GGA-PBE predicts that tetragonal Li₂ZnOSe (P4/mmm) has a conventional cell volume of 64.49 Å³ and a number of formula units Z of 1.